Task: estimate the RPBE+D3 result for CuAu-I-type Ga2AsSb.
Answer: volume of the unit cell 105.9 Å³ and number of formula units Z 1

Task: estimate the r2SCAN meta-GGA result for NiLaGe3 (space group Cmmm).
Answer: volume of the unit cell 387.6 Å³, number of atoms in the cell 20 and volume per atom 19.38 Å³

Task: estimate the DFT (PBEsol) result for Ag2MnMgCs2S4 (space group C222).
Answer: volume of the unit cell 514.6 Å³ and number of atoms in the cell 20

Task: estimate the r2SCAN+rVV10 result for CuBa2O2Cl (space group R-3m).
Answer: volume of the unit cell (hexagonal axes, Z = 3) 443.0 Å³

Q: What does PET-MAD-S 1.6 (machine-learned potential) give for Au3CuSn4 (space group P-3m1)?
A: The volume of the unit cell (Z = 1) is 174.8 Å³.

Q: What does PBE+D3(BJ) give for SnNbS4 (space group P2/m)?
A: The volume of the unit cell (6 atoms) is 126.2 Å³.

Task: estimate the DFT (PBEsol) result for Na2O2 (space group P-62m).
Answer: volume of the unit cell 148.2 Å³ and number of formula units Z 3

Task: estimate the r2SCAN meta-GGA result for CoCaC2 (space group Amm2).
Answer: volume of the unit cell 100.5 Å³ and number of formula units Z 2

Q: What does SevenNet-0 (machine-learned potential) give for VCo2Si3 (space group R3m)?
A: The volume of the unit cell (hexagonal axes, Z = 3) is 239.1 Å³.

Task: estimate the DFT-LDA result for HfSnS2Se2 (space group Pm).
Answer: volume of the unit cell 137.6 Å³ and number of formula units Z 1

Q: What does PET-OMat-S (machine-learned potential) give for Rh3Ta4 (space group P6/mmm)?
A: The volume of the unit cell (7 atoms) is 115.4 Å³.

Task: estimate the DFT (PBEsol) result for La2SrO4 (space group Fd-3m).
Answer: volume of the unit cell 1073 Å³ and number of atoms in the cell 56

Task: estimate the r2SCAN meta-GGA result for NiIrY2 (space group Fm-3m).
Answer: volume of the unit cell 313.7 Å³ and number of atoms in the cell 16

Q: What does DFT (PBE) give for rock salt ScC (space group Fm-3m)?
A: The volume of the unit cell (Z = 4) is 102.4 Å³.

Q: What does SOGGA give for HgV2O6 (space group Amm2)?
A: The volume of the unit cell is 318.8 Å³ and the number of formula units Z is 2.

Q: What does DFT (PBEsol) give for MgGeP2 (space group I-42d)?
A: The volume of the unit cell (Z = 4) is 352.3 Å³.

Q: What does r2SCAN meta-GGA give for Ti3ZrC4 (space group Pmmm)?
A: The volume of the unit cell is 87.36 Å³ and the number of formula units Z is 1.

Q: What does DFT-LDA give for FeI4 (space group Cmmm)?
A: The volume of the unit cell (Z = 2) is 286.4 Å³ and the volume per atom is 28.64 Å³.

Q: What does r2SCAN+rVV10 give for Si (space group Pbam)?
A: The volume of the unit cell is 650.9 Å³ and the number of atoms in the cell is 32.

Task: estimate the MACE-MPA-0 (machine-learned potential) result for layered RhLiO2.
Answer: volume of the unit cell (hexagonal axes, 12 atoms) 117.4 Å³

Task: estimate the r2SCAN meta-GGA result for VAg2LiS4 (space group I-4).
Answer: volume of the unit cell (Z = 2) 343.4 Å³

Q: What does r2SCAN meta-GGA give for GaHgSe2 (space group I4/mcm)?
A: The volume of the unit cell is 396.2 Å³ and the number of formula units Z is 4.

Task: estimate the PET-MAD-S 1.6 (machine-learned potential) result for KTlTiF6 (space group P3m1).
Answer: volume of the unit cell (Z = 1) 137.3 Å³

Q: What does r2SCAN meta-GGA give for Rh2PbBi (space group P-6m2)?
A: The volume of the unit cell (Z = 1) is 83.16 Å³ and the volume per atom is 20.79 Å³.

Q: What does r2SCAN meta-GGA give for HfSb2 (space group I4/mmm)?
A: The volume of the unit cell is 136.5 Å³ and the number of formula units Z is 2.

Q: What does r2SCAN-L give for cubic perovskite BaNbO3 (space group Pm-3m)?
A: The volume of the unit cell (Z = 1) is 69.12 Å³.

Task: estimate the PET-OMat-S (machine-learned potential) result for GeSiO4 (space group P21).
Answer: volume of the unit cell 185.4 Å³ and number of atoms in the cell 12

Q: What does DFT (PBEsol) give for Ga3AsBi2 (space group Cmc21)?
A: The volume of the unit cell is 680.9 Å³, the number of formula units Z is 4 and the volume per atom is 28.37 Å³.

Task: estimate the DFT (PBEsol) result for TiCu (space group R-3m).
Answer: volume of the unit cell (hexagonal axes, Z = 3) 83.00 Å³

Task: estimate the r2SCAN+SOC result for Zn2AgLa (space group Fm-3m).
Answer: volume of the unit cell (16 atoms) 330.5 Å³

Q: What does DFT-LDA give for ZrHfO4 (space group P-4m2)?
A: The volume of the unit cell (6 atoms) is 64.02 Å³.

Q: What does r2SCAN+U give for Tl3CuZn2F9 (space group C2/m)?
A: The volume of the unit cell (Z = 2) is 421.5 Å³.